crystal  symmetry  case  theory  surface energy per unit area [J m⁻²]
Cr3Pt(100)  Pm-3n  terminated by half a layer of Cr, with Cr2Pt beneath  DFT (r2SCAN)  2.1